Calculated properties

r2SCAN+rVV10 predicts that C<sub>22</sub>H<sub>14</sub>F<sub>2</sub> in P-1 has an electron effective mass m<sub>n</sub>* (density of states) of 5.6 m_e, a 300 K effective density of conduction-band states N<sub>C</sub> of 3.3e+20 cm^-3, an energy difference between the first and second conduction bands of 0.00 eV, an effective mass of holes of 17 m_e, a valence-band density-of-states effective mass of 9.2 m_e and a valence-band effective DOS at 300 K of 7e+20 cm^-3.
r2SCAN gives Sn<sub>3</sub>Gd<sub>5</sub>O in I4/mcm a net spin magnetic moment including spin–orbit interaction of 37.85 μB per formula unit.